{"formula": "C12H16Cl4N2O6Pd", "sg": "P-1", "xc": "r2SCAN+rVV10 shifted to the HSE06 gap", "refractive index n (λ → ∞)": 1.79, "high-frequency relative permittivity": 3.19, "refractive index n (λ = 589 nm)": 1.84, "optical birefringence (λ → ∞)": 0.313, "refractive-index anisotropy at 589 nm": 0.344, "Abbe number": 16}
{"formula": "Cr2O2ClF", "sg": "Pmm2", "xc": "r2SCAN+U+rVV10 shifted to the HSE06 gap", "refractive index n (λ → ∞)": 1.99, "high-frequency relative permittivity": 3.96, "refractive index n (λ = 589 nm)": 2.05, "optical birefringence (λ → ∞)": 0.103, "refractive-index anisotropy at 589 nm": 0.113, "Abbe number": 24}
{"formula": "TaMoS4", "sg": "Pm, No. 6", "xc": "r2SCAN+rVV10 shifted to the HSE06 gap", "refractive index n (λ → ∞)": 4.93, "high-frequency relative permittivity": 24.3, "refractive index n (λ = 589 nm)": 2.99, "optical birefringence (λ → ∞)": 2.093, "refractive-index anisotropy at 589 nm": 0.856, "direct optical absorption onset E_onset at 1 μm⁻¹ [eV]": 0.74}
{"formula": "C10H22Cl2N2O4", "sg": "P-1, No. 2", "xc": "r2SCAN+rVV10 shifted to the HSE06 gap", "refractive index n (λ → ∞)": 1.57, "high-frequency relative permittivity": 2.47, "refractive index n (λ = 589 nm)": 1.59, "optical birefringence (λ → ∞)": 0.140, "refractive-index anisotropy at 589 nm": 0.148, "Abbe number": 62}
{"formula": "Rb2Bi2S3F2", "sg": "C2/m, No. 12", "xc": "r2SCAN shifted to the HSE06 gap + SOC", "refractive index n (λ → ∞)": 2.82, "high-frequency relative permittivity": 7.96, "refractive index n (λ = 589 nm)": 3.54, "optical birefringence (λ → ∞)": 0.962, "refractive-index anisotropy at 589 nm": 1.887, "direct optical absorption onset E_onset at 1 μm⁻¹ [eV]": 1.42}
{"formula": "TbYNBr3", "sg": "C2/m, No. 12", "xc": "r2SCAN+rVV10 shifted to the HSE06 gap", "refractive index n (λ → ∞)": 2.08, "high-frequency relative permittivity": 4.31, "refractive index n (λ = 589 nm)": 2.14, "optical birefringence (λ → ∞)": 0.059, "refractive-index anisotropy at 589 nm": 0.068, "Abbe number": 22}
{"formula": "Rb2NaScBr6", "sg": "I4/m, No. 87", "xc": "r2SCAN+rVV10 shifted to the HSE06 gap", "refractive index n (λ → ∞)": 1.78, "high-frequency relative permittivity": 3.15, "refractive index n (λ = 589 nm)": 1.82, "optical birefringence (λ → ∞)": 0.001, "refractive-index anisotropy at 589 nm": 0.000, "Abbe number": 26}
{"formula": "K3Tl3PtO8", "sg": "R-3m", "xc": "r2SCAN shifted to the HSE06 gap", "refractive index n (λ → ∞)": 2.17, "high-frequency relative permittivity": 4.72, "refractive index n (λ = 589 nm)": 2.31, "optical birefringence (λ → ∞)": 0.302, "refractive-index anisotropy at 589 nm": 0.397, "direct optical absorption onset E_onset at 1 μm⁻¹ [eV]": 2.77}
{"formula": "C9H8N2O", "sg": "P2_1, No. 4", "xc": "r2SCAN+rVV10 shifted to the HSE06 gap", "refractive index n (λ → ∞)": 1.91, "high-frequency relative permittivity": 3.64, "refractive index n (λ = 589 nm)": 2.01, "optical birefringence (λ → ∞)": 0.550, "refractive-index anisotropy at 589 nm": 0.662, "Abbe number": 11}
{"formula": "CsTl3Se2", "sg": "C2/m, No. 12", "xc": "r2SCAN+rVV10 shifted to the HSE06 gap", "refractive index n (λ → ∞)": 2.93, "high-frequency relative permittivity": 8.61, "refractive index n (λ = 589 nm)": 3.67, "optical birefringence (λ → ∞)": 0.244, "refractive-index anisotropy at 589 nm": 0.486, "direct optical absorption onset E_onset at 1 μm⁻¹ [eV]": 1.64}
{"formula": "hedenbergite (CaFeSi2O6)", "xc": "r2SCAN+U shifted to the HSE06 gap", "refractive index n (λ → ∞)": 1.74, "high-frequency relative permittivity": 3.03, "refractive index n (λ = 589 nm)": 1.76, "optical birefringence (λ → ∞)": 0.027, "refractive-index anisotropy at 589 nm": 0.027, "Abbe number": 51, "experiment": "refractive index 1.73 (hedenbergite (clinopyroxene), at 589 nm, anisotropic crystal), size of the birefringence 0.027 (hedenbergite, at 589 nm)"}
{"formula": "SOF2", "sg": "P21/c", "xc": "r2SCAN+rVV10 shifted to the HSE06 gap", "refractive index n (λ → ∞)": 1.53, "high-frequency relative permittivity": 2.36, "refractive index n (λ = 589 nm)": 1.55, "optical birefringence (λ → ∞)": 0.073, "refractive-index anisotropy at 589 nm": 0.076, "Abbe number": 57}
{"formula": "gillespite II (BaFeSi4O10)", "xc": "r2SCAN+U shifted to the HSE06 gap", "refractive index n (λ → ∞)": 1.62, "high-frequency relative permittivity": 2.63, "refractive index n (λ = 589 nm)": 1.64, "optical birefringence (λ → ∞)": 0.013, "refractive-index anisotropy at 589 nm": 0.015, "Abbe number": 56, "experiment": "BaFeSi4O10 (gillespite, P4/ncc): refractive index 1.621 (at 589 nm, in the basal plane), size of the birefringence 0.002 (single crystal, at 589 nm)"}
{"formula": "Sr4BiTe2Br", "sg": "I4/mmm, No. 139", "xc": "r2SCAN shifted to the HSE06 gap + SOC", "refractive index n (λ → ∞)": 2.51, "high-frequency relative permittivity": 6.30, "refractive index n (λ = 589 nm)": 2.82, "optical birefringence (λ → ∞)": 0.069, "refractive-index anisotropy at 589 nm": 0.074, "direct optical absorption onset E_onset at 1 μm⁻¹ [eV]": 1.35}
{"formula": "K2BaCe3O8", "sg": "R3m, No. 160", "xc": "r2SCAN shifted to the HSE06 gap", "refractive index n (λ → ∞)": 1.89, "high-frequency relative permittivity": 3.55, "refractive index n (λ = 589 nm)": 1.94, "optical birefringence (λ → ∞)": 0.167, "refractive-index anisotropy at 589 nm": 0.190, "Abbe number": 24}
{"formula": "BaCuCr2O8", "sg": "P-1, No. 2", "xc": "r2SCAN shifted to the HSE06 gap", "refractive index n (λ → ∞)": 2.11, "high-frequency relative permittivity": 4.47, "refractive index n (λ = 589 nm)": 2.18, "optical birefringence (λ → ∞)": 0.111, "refractive-index anisotropy at 589 nm": 0.130, "Abbe number": 21}
{"formula": "SrBi2Al2O7", "sg": "R32, No. 155", "xc": "r2SCAN shifted to the HSE06 gap", "refractive index n (λ → ∞)": 1.87, "high-frequency relative permittivity": 3.50, "refractive index n (λ = 589 nm)": 1.92, "optical birefringence (λ → ∞)": 0.086, "refractive-index anisotropy at 589 nm": 0.097, "Abbe number": 27}
{"formula": "Cu2In2TeS3", "sg": "C2, No. 5", "xc": "r2SCAN shifted to the HSE06 gap", "refractive index n (λ → ∞)": 2.90, "high-frequency relative permittivity": 8.43, "refractive index n (λ = 589 nm)": 3.14, "optical birefringence (λ → ∞)": 0.055, "refractive-index anisotropy at 589 nm": 0.095, "direct optical absorption onset E_onset at 1 μm⁻¹ [eV]": 1.08}
{"formula": "CuSnSeF", "sg": "P4/nmm, No. 129", "xc": "r2SCAN shifted to the HSE06 gap", "refractive index n (λ → ∞)": 3.18, "high-frequency relative permittivity": 10.1, "refractive index n (λ = 589 nm)": 4.37, "optical birefringence (λ → ∞)": 0.459, "refractive-index anisotropy at 589 nm": 1.519, "direct optical absorption onset E_onset at 1 μm⁻¹ [eV]": 2.06}
{"formula": "Li2NiMn2TiO8", "sg": "C2/m, No. 12", "xc": "r2SCAN+U shifted to the HSE06 gap", "refractive index n (λ → ∞)": 2.23, "high-frequency relative permittivity": 4.98, "refractive index n (λ = 589 nm)": 2.34, "optical birefringence (λ → ∞)": 0.144, "refractive-index anisotropy at 589 nm": 0.169, "direct optical absorption onset E_onset at 1 μm⁻¹ [eV]": 3.23}
{"formula": "NiTiWO6", "sg": "P-31c, No. 163", "xc": "r2SCAN+U shifted to the HSE06 gap", "refractive index n (λ → ∞)": 2.34, "high-frequency relative permittivity": 5.48, "refractive index n (λ = 589 nm)": 2.44, "optical birefringence (λ → ∞)": 0.190, "refractive-index anisotropy at 589 nm": 0.211, "Abbe number": 17}
{"formula": "Na2YAcS4", "sg": "P2/m", "xc": "r2SCAN+rVV10 shifted to the HSE06 gap", "refractive index n (λ → ∞)": 2.19, "high-frequency relative permittivity": 4.79, "refractive index n (λ = 589 nm)": 2.29, "optical birefringence (λ → ∞)": 0.106, "refractive-index anisotropy at 589 nm": 0.128, "Abbe number": 16}
{"formula": "FrSr2AtO6", "sg": "R3, No. 146", "xc": "r2SCAN shifted to the HSE06 gap", "refractive index n (λ → ∞)": 1.86, "high-frequency relative permittivity": 3.47, "refractive index n (λ = 589 nm)": 1.92, "optical birefringence (λ → ∞)": 0.008, "refractive-index anisotropy at 589 nm": 0.009, "Abbe number": 15}
{"formula": "NaAgFeCl4", "sg": "I2_12_12_1, No. 24", "xc": "r2SCAN+U shifted to the HSE06 gap", "refractive index n (λ → ∞)": 1.78, "high-frequency relative permittivity": 3.17, "refractive index n (λ = 589 nm)": 1.82, "optical birefringence (λ → ∞)": 0.022, "refractive-index anisotropy at 589 nm": 0.029, "Abbe number": 28}
{"formula": "Na2HgGeO4", "sg": "Pmn2_1, No. 31", "xc": "r2SCAN shifted to the HSE06 gap", "refractive index n (λ → ∞)": 1.82, "high-frequency relative permittivity": 3.33, "refractive index n (λ = 589 nm)": 1.90, "optical birefringence (λ → ∞)": 0.095, "refractive-index anisotropy at 589 nm": 0.121, "Abbe number": 14}
{"formula": "MgZnS2", "sg": "P-4m2, No. 115", "xc": "r2SCAN shifted to the HSE06 gap", "refractive index n (λ → ∞)": 2.12, "high-frequency relative permittivity": 4.50, "refractive index n (λ = 589 nm)": 2.19, "optical birefringence (λ → ∞)": 0.013, "refractive-index anisotropy at 589 nm": 0.015, "Abbe number": 22}
{"formula": "C16H20Br6N6O2Re", "sg": "P-1, No. 2", "xc": "r2SCAN+rVV10 shifted to the HSE06 gap", "refractive index n (λ → ∞)": 1.87, "high-frequency relative permittivity": 3.48, "refractive index n (λ = 589 nm)": 1.93, "optical birefringence (λ → ∞)": 0.240, "refractive-index anisotropy at 589 nm": 0.270, "Abbe number": 17}
{"formula": "LiBa2AsO", "sg": "P21/m", "xc": "r2SCAN+rVV10 shifted to the HSE06 gap", "refractive index n (λ → ∞)": 2.48, "high-frequency relative permittivity": 6.15, "refractive index n (λ = 589 nm)": 2.75, "optical birefringence (λ → ∞)": 0.061, "refractive-index anisotropy at 589 nm": 0.459, "direct optical absorption onset E_onset at 1 μm⁻¹ [eV]": 1.70}
{"formula": "C22H16N2", "sg": "P-1, No. 2", "xc": "r2SCAN+rVV10 shifted to the HSE06 gap", "refractive index n (λ → ∞)": 1.91, "high-frequency relative permittivity": 3.65, "refractive index n (λ = 589 nm)": 2.02, "optical birefringence (λ → ∞)": 0.762, "refractive-index anisotropy at 589 nm": 0.955, "direct optical absorption onset E_onset at 1 μm⁻¹ [eV]": 3.40}
{"formula": "CaMnF6", "sg": "R-3, No. 148", "xc": "r2SCAN+U shifted to the HSE06 gap", "refractive index n (λ → ∞)": 1.55, "high-frequency relative permittivity": 2.41, "refractive index n (λ = 589 nm)": 1.57, "optical birefringence (λ → ∞)": 0.008, "refractive-index anisotropy at 589 nm": 0.009, "Abbe number": 40}
{"formula": "Rb2EuF6", "sg": "P-3m1", "xc": "r2SCAN shifted to the HSE06 gap", "refractive index n (λ → ∞)": 1.65, "high-frequency relative permittivity": 2.71, "refractive index n (λ = 589 nm)": 1.79, "optical birefringence (λ → ∞)": 0.097, "refractive-index anisotropy at 589 nm": 0.207, "direct optical absorption onset E_onset at 1 μm⁻¹ [eV]": 2.18}
{"formula": "Ag3NbI2F6", "sg": "C2/m", "xc": "r2SCAN shifted to the HSE06 gap", "refractive index n (λ → ∞)": 1.90, "high-frequency relative permittivity": 3.61, "refractive index n (λ = 589 nm)": 1.96, "optical birefringence (λ → ∞)": 0.115, "refractive-index anisotropy at 589 nm": 0.127, "Abbe number": 22}